* Be4H7F in Pmn21: hybrid DFT (HSE06) computed minimum direct energy gap 7.26 eV, computed electronic band gap Eg with SOC included 7.16 eV
* CdAl4Sb4S in R3m: hybrid DFT (HSE06) computed minimum direct energy gap 1.35 eV